| formula | space group | case | functional | result |
|---|---|---|---|---|
| LiMgAuSe2 | Pccm | - | GGA-PBEsol | transverse speed of sound in a polycrystal 1.398 km/s; elastic Debye temperature 167.5 K |
| Sc₂MgZr | P4/mmm | (001) slab, Sc termination above Zr | r²SCAN | work function 2.9 eV |
| Ta₂NbFe₃ | P4/mmm | - | r²SCAN | unscreened plasma energy of free electrons 5.18 eV; least unscreened plasma energy over polarisations 4.79 eV; lowest plasmon 20.71 eV; sunlight absorbed by an opaque piece 41 %; daylight through a 10 nm film 19 %; width of hyperbolic range 0.00 eV |
| CaLa6Zn5 | Cmmm | - | r²SCAN | width of hyperbolic range 0.00 eV; mean interband ε2 from 800 to 2500 nm 45 |